Simulation summary

compound & symmetry & case & functional & result \\
\hline
EuPt$_4$Ag & F-43m & 151Eu Mössbauer spectrum & r2SCAN & isomer shift at Eu nuclei (EuF$_3$ standard) -5.6 mm/s; quadrupole coupling eQV_zz at the Eu site 0.00 mm/s \\
C$_{17}$H$_{11}$LaO$_{11}$ & P-1 & - & r²SCAN+rVV10 & depth of the monolayer conduction band minimum below the vacuum level 2.79 eV; geometric thickness of one layer (without vdW radii) 8.14 Å; interlayer d-spacing of the bulk 6.22 Å; minimum interlayer atom–atom distance 1.63 Å \\
Cu2As2Se5 & C2/m & at 300 K & r²SCAN+rVV10 & force from third-order IFCs as % of that from second-order IFCs at classical thermal displacements 21; percentage contribution of four-phonon processes to the scattering of heat-carrying phonons 15; wave-like tunneling share of κ$_L$ in percent 14 \\
CsLaTiO$_4$ & P2$_1$/m & - & r2SCAN & E$_f$ -3.15 eV/atom \\